formula	symmetry	functional	remark	formation energy per atom [eV atom⁻¹]
TaMnTe4	P2/m	DFT-LDA	doubtful: it includes the strain energy of another functional's geometry	-0.1
CaIrZnGe₂	I-4m2, tetragonal	DFT (r2SCAN)	-	-0.5
ZrRhSn	P-62c, hexagonal	DFT (r2SCAN)	-	-0.8
Hf₂PdGa	P4/mmm, tetragonal	DFT (r2SCAN)	-	-0.5
AgCd₂GaO₄	I-42m, tetragonal	hybrid DFT (HSE06)	-	-1.1
Tb3OsO7	Cmcm	DFT (r2SCAN)	-	-3.1
ordered NaZnGe₀.₅Sn₀.₅	P-6m2, hexagonal	DFT-LDA	-	0.0
ScPt₂ZnGa₂	P-3m1, trigonal	DFT (r2SCAN)	-	-0.8
Ba₃P₂O₂Te₆	P-3m1, trigonal	DFT (r2SCAN)	-	-1.4
CaAuSn	Pnma, orthorhombic	DFT (r2SCAN)	-	-0.8
Ba₅Rh₂O₉	P321, trigonal	DFT (r2SCAN)	-	-2.2
CdB2Te4	I422	PET-OMat-S (machine-learned potential)	-	0.2
Rb₂AuF	R-3m, rhombohedral	DFT (r2SCAN)	-	-1.5
HfNiSi2	Pmn21	hybrid DFT (HSE06)	-	-0.6
In₃Al₂GaSb₆	P31m, trigonal	MACE-MPA-0 (machine-learned potential)	-	-0.1
MgLi2SiSe4	I-42m	DFT (r2SCAN)	-	-1.1
Al₃CoNi	P3m1, trigonal	rSCAN	-	-0.5
Ag₂WSe₄	I-42m, tetragonal	DFT (r2SCAN)	-	-0.3
ThCo₂Si₂	I4/mmm, tetragonal	DFT (PBEsol)	-	-0.9
Ag₇PbP₃S₁₂	P2₁/c, monoclinic	hybrid DFT (HSE06)	it relaxed far from the starting structure	-0.3
Ba4AmIr3O12	C2/m	DFT (r2SCAN)	-	-2.2
Nb₂V₄O₉	P-3c1, trigonal	r2SCAN+U	-	-2.6
Cd₃SSeTe	P3m1, trigonal	DFT (PBEsol)	-	-0.5
Ba₂Mg₁₂Al₅	R-3m, rhombohedral	DFT (r2SCAN)	-	-0.1